r²SCAN + SOC predicts that electron carriers in Ba3 O8 Ta2 (R-3m, rhombohedral) has a max. power factor/τ (T = 300 K) of 2.8 ×10¹⁰ W/(m K² s), a max. power factor/τ (T = 600 K) of 7.6 ×10¹⁰ W/(m K² s) and a max. power factor/τ (T = 900 K) of 17 ×10¹⁰ W/(m K² s).